formula  space group  case  method  remark  result
amorphous Hf70Al22Zr8 oxide  -  -  r2SCAN+rVV10  a learned potential made the glass  mass per unit volume 8.01 g cm⁻³
Mo2 O9 Sb1 Tm1  C2/c  -  HSE06  4f levels left out  calculated E$_{gap}$ 4.20 eV
Ba4B11O20F  Cmc21  on the r2SCAN structure  G0W0 and the Bethe-Salpeter equation, for the lowest exciton, which may be dark or indirect  -  calculated E$_{g}$,opt 6.87 eV
Al1 Mn1 Pb1  P4/nmm  -  PET-OMat-S (machine-learned potential)  -  C$_{44}$ 39.88 GPa; Hill-averaged Poisson ratio 0.202; polycrystalline longitudinal sound velocity 3.266 km/s; polycrystalline transverse sound velocity 1.996 km/s; elastic-constant Debye temperature T$_{D}$ 243.6 K
Ag2I3Cl  P-1  -  HSE06, with r2SCAN's spin-orbit correction  -  calculated cell absorber E$_{g}$ 1.65 eV
C$_{10}$H$_{9}$N$_{3}$O$_{2}$  P-1  -  r2SCAN+rVV10  -  average atomic basin volume of carbon from Bader analysis 10.4 Å3; average atomic basin volume of hydrogen from Bader analysis 6.1 Å3; average atomic basin volume of oxygen from Bader analysis 15.8 Å3; average atomic basin volume of nitrogen from Bader analysis 10.8 Å3
Ag1 Ba1 In1 Sn2  I-4m2  -  r²SCAN  -  magnetic moment 0.00 μB per atom
As1 Mn1 S1  Pmn2$_{1}$  -  r²SCAN  -  S quadrupolar coupling constant C$_{Q}$ (absolute value) 20.0 MHz; S NQR frequency ν$_{NQR}$ (highest line) 10.1 MHz
As2 Cr1 K1 O7  P-1  -  r2SCAN+U  -  hull distance 0.0 meV atom⁻¹; theoretical density 3.82 g cm⁻³
Ca5 Sr1  Pmmn  -  r²SCAN  -  K/G 1.95; longitudinal speed of sound 3.99 km/s; shear sound velocity 2.20 km/s; average sound velocity 2.45 km/s; Θ$_{D}$ 205 K; glass limit of κ$_{lat}$ 0.37 W m-1 K-1
La2MgCoSn  P4/mmm  -  r²SCAN  -  interband imaginary permittivity ε″ at 3 eV 15; interband imaginary permittivity ε″ at 5 eV 6.6
Sr$_{3}$As$_{4}$ (010)/GaP (100) junction  -  -  r2SCAN+rVV10 with HSE06 band edges  -  band offset VBM(film) − VBM(substrate) 0.00943 eV; band offset CBM(film) − CBM(substrate) -1.07 eV
Al4 In2 N3 P3  P3m1  Fe atom occupying an Al lattice site (site 4 of 4), substituted fraction x = 1/12  r²SCAN  -  lattice parameter a 3.615 Å; c-axis length 17.87 Å; average bond length at the dopant site (4 nearest neighbors) 2.279 Å; change in cell volume per atom -0.452 %
C$_{14}$H$_{15}$F$_{6}$IrO  P-1  -  r2SCAN+rVV10  -  average atomic basin volume of iridium from Bader analysis 21.6 Å3; average atomic basin volume of hydrogen from Bader analysis 6.6 Å3; average atomic basin volume of carbon from Bader analysis 8.6 Å3; average atomic basin volume of oxygen from Bader analysis 19.8 Å3; average atomic basin volume of fluorine from Bader analysis 14.9 Å3
PtInS4  P-1  -  r2SCAN+rVV10  -  magnetic moment 0.00 μB per atom
Al2 Pd3 Sr1  P6/mmm  -  r²SCAN  metallic, and in good metals electrons carry most of the heat  K/G 2.04; longitudinal speed of sound 5.09 km/s; shear sound velocity 2.77 km/s; average sound velocity 3.09 km/s; Θ$_{D}$ 348 K; glass limit of κ$_{lat}$ 0.85 W m-1 K-1